Calculated properties

formula  space group  theory  optical reflectivity R at 450 nm [%]  optical reflectivity R at 550 nm [%]  optical reflectivity R at 633 nm [%]  optical reflectivity R at 650 nm [%]
ScHfPt  Pnma  DFT-r2SCAN  40  46  48  48
AuSb₂P  Pmm2  DFT-r2SCAN  74  66  68  68